PBEsol gives PtNi3Ca8 (Pm) a volume of the conventional unit cell of 337.2 Å³ and a number of atoms in the cell of 12.